DFT results

Within HSE06 + spin-orbit coupling, hole carriers in TcO3F (P21/c) (remark: The holes are so heavy that they may hop rather than move in bands, which the calculation assumes) is found to have a thermopower at 600 K for a doping level of 1e+18 cm⁻³ of 819 uV/K, a thermopower at 600 K for a doping level of 1e+19 cm⁻³ of 620 uV/K, a thermopower at 600 K for a doping level of 1e+20 cm⁻³ of 422 uV/K and a thermopower at 600 K for a doping level of 1e+21 cm⁻³ of 225 uV/K. Conduction electrons in Bi4As2S3 (P-3m1) was studied in r²SCAN + spin-orbit coupling (remark: The undoped crystal's own electrons and holes change the coefficient by 10 μV/K or more up to 10¹⁹ per cm³ at 300 K, up to 10²⁰ at 600 K and up to 10²⁰ at 900 K, and the second set's often at heavier doping and lower temperature too. Those values, of which some even have their sign reversed, hang on the gap, and on giving electrons and holes the same relaxation time. r2SCAN usually makes a gap too narrow. HSE06 gives these bands a gap of 0.10 eV), where its thermopower at 600 K for a doping level of 1e+20 cm⁻³ equals -74 uV/K. Within HSE06 + spin-orbit coupling, hole carriers in BaYAgSe2S (Cmcm) is found to have a thermopower at 600 K for a doping level of 1e+18 cm⁻³ of 570 uV/K, a thermopower at 600 K for a doping level of 1e+19 cm⁻³ of 375 uV/K, a thermopower at 600 K for a doping level of 1e+20 cm⁻³ of 199 uV/K and a thermopower at 600 K for a doping level of 1e+21 cm⁻³ of 80 uV/K. Hole carriers in Na2Al(OH)4Cl (P4/nmm) was studied in r²SCAN + spin-orbit coupling, where its thermopower at 600 K for a doping level of 1e+18 cm⁻³ equals 764 uV/K, its thermopower at 600 K for a doping level of 1e+19 cm⁻³ equals 566 uV/K, its thermopower at 600 K for a doping level of 1e+20 cm⁻³ equals 368 uV/K and its thermopower at 600 K for a doping level of 1e+21 cm⁻³ equals 169 uV/K. Within HSE06 + spin-orbit coupling, conduction electrons in BiCuW2O8 (P-1) is found to have a thermopower at 600 K for a doping level of 1e+18 cm⁻³ of -673 uV/K, a thermopower at 600 K for a doping level of 1e+19 cm⁻³ of -475 uV/K, a thermopower at 600 K for a doping level of 1e+20 cm⁻³ of -281 uV/K and a thermopower at 600 K for a doping level of 1e+21 cm⁻³ of -106 uV/K. Conduction electrons in LiAlSi (F-43m) was studied in r²SCAN + spin-orbit coupling (remark: The undoped crystal's own electrons and holes change the coefficient by 10 μV/K or more up to 10¹⁹ per cm³ at 600 K and up to 10²⁰ at 900 K, and the second set's often at heavier doping and lower temperature too. Those values, of which some even have their sign reversed, hang on the gap, and on giving electrons and holes the same relaxation time. r2SCAN usually makes a gap too narrow. HSE06 gives these bands a gap of 0.47 eV), where its thermopower at 600 K for a doping level of 1e+18 cm⁻³ equals -27 uV/K, its thermopower at 600 K for a doping level of 1e+19 cm⁻³ equals -267 uV/K, its thermopower at 600 K for a doping level of 1e+20 cm⁻³ equals -151 uV/K and its thermopower at 600 K for a doping level of 1e+21 cm⁻³ equals -54 uV/K. Conduction electrons in CaGa2S4 (Cccm) was studied in r²SCAN + spin-orbit coupling, where its thermopower at 600 K for a doping level of 1e+18 cm⁻³ equals -599 uV/K, its thermopower at 600 K for a doping level of 1e+19 cm⁻³ equals -403 uV/K, its thermopower at 600 K for a doping level of 1e+20 cm⁻³ equals -219 uV/K and its thermopower at 600 K for a doping level of 1e+21 cm⁻³ equals -66 uV/K. Holes in BaMgBiF (P4/nmm) was studied in HSE06 + spin-orbit coupling, where its thermopower at 600 K for a doping level of 1e+18 cm⁻³ equals 521 uV/K, its thermopower at 600 K for a doping level of 1e+19 cm⁻³ equals 324 uV/K, its thermopower at 600 K for a doping level of 1e+20 cm⁻³ equals 139 uV/K and its thermopower at 600 K for a doping level of 1e+21 cm⁻³ equals 68 uV/K. Within HSE06 + spin-orbit coupling, conduction electrons in Ge7Si25 (P1) is found to have a thermopower at 600 K for a doping level of 1e+18 cm⁻³ of -596 uV/K, a thermopower at 600 K for a doping level of 1e+19 cm⁻³ of -399 uV/K, a thermopower at 600 K for a doping level of 1e+20 cm⁻³ of -207 uV/K and a thermopower at 600 K for a doping level of 1e+21 cm⁻³ of -63 uV/K. Conduction electrons in La2H5 (I41/amd) was studied in r²SCAN + spin-orbit coupling (remark: The undoped crystal's own electrons and holes change the coefficient by 10 μV/K or more up to 10²¹ per cm³ at 300 K, up to 10²¹ at 600 K and up to 10²¹ at 900 K, and the second set's often at heavier doping and lower temperature too. Those values hang on the overlap, and on giving electrons and holes the same relaxation time. r2SCAN can close a real gap. HSE06 gives these bands no gap), where its thermopower at 600 K for a doping level of 1e+18 cm⁻³ equals -12 uV/K, its thermopower at 600 K for a doping level of 1e+19 cm⁻³ equals -12 uV/K, its thermopower at 600 K for a doping level of 1e+20 cm⁻³ equals -12 uV/K and its thermopower at 600 K for a doping level of 1e+21 cm⁻³ equals -16 uV/K. Conduction electrons in BaBPO5 (P3121) was studied in HSE06 + spin-orbit coupling, where its thermopower at 600 K for a doping level of 1e+18 cm⁻³ equals -490 uV/K, its thermopower at 600 K for a doping level of 1e+19 cm⁻³ equals -295 uV/K and its thermopower at 600 K for a doping level of 1e+20 cm⁻³ equals -122 uV/K. Conduction electrons in orthorhombic La2Ti2O7 (Cmc21) was studied in HSE06 + spin-orbit coupling, where its thermopower at 600 K for a doping level of 1e+18 cm⁻³ equals -667 uV/K, its thermopower at 600 K for a doping level of 1e+19 cm⁻³ equals -469 uV/K, its thermopower at 600 K for a doping level of 1e+20 cm⁻³ equals -275 uV/K and its thermopower at 600 K for a doping level of 1e+21 cm⁻³ equals -118 uV/K.